Computed values

[r²SCAN+U+V] Mn2CrBr6 in Pnnm, element: Cr: mean U_LR (r2SCAN) = 5.36 eV, mean extended Hubbard parameter V for metal–ligand pairs (r2SCAN, linear response) = 0.19 eV
[r²SCAN+U+V] Co2(PO4)F in I41/amd, element: Co: mean U_LR (r2SCAN) = 7.03 eV, mean extended Hubbard parameter V for metal–ligand pairs (r2SCAN, linear response) = 1.00 eV